First-principles data

Ba3CaO4 [Pm-3m] by GGA-PBEsol → cell volume V 153.9 Å³, number of atoms in the cell 8
Hf₂W [C2/m] by r²SCAN → cell volume V (Z = 4) 238.1 Å³